Task: estimate the r2SCAN meta-GGA result for Pt2Pd9Mn (space group P4/mmm).
Answer: Fermi-level DOS including spin-orbit effects 1.25 per eV per atom

Task: estimate the r2SCAN meta-GGA result for Ba2PtGa3 (space group Pmm2).
Answer: Fermi-level DOS including spin-orbit effects 0.51 per eV per atom

Q: What does r2SCAN meta-GGA give for AuRhTa2 (space group P4/mmm)?
A: The Fermi-level DOS including spin-orbit effects is 0.82 per eV per atom.

Task: estimate the r2SCAN+rVV10 result for U3AgCs2Se8 (space group Cm).
Answer: Fermi-level DOS including spin-orbit effects 0.06 per eV per atom

Q: What does r2SCAN meta-GGA give for Os2AcK3O9 (space group P-3m1)?
A: The Fermi-level DOS including spin-orbit effects is 0.29 per eV per atom.

Q: What does r2SCAN meta-GGA give for Ga6Pt4Y (space group P-6m2)?
A: The Fermi-level DOS including spin-orbit effects is 0.36 per eV per atom.

Q: What does r2SCAN meta-GGA give for Pd2SrGeSb (space group P4/nmm)?
A: The Fermi-level DOS including spin-orbit effects is 0.49 per eV per atom.

Task: estimate the r2SCAN meta-GGA result for SnNiBa (space group Pnma).
Answer: Fermi-level DOS including spin-orbit effects 0.68 per eV per atom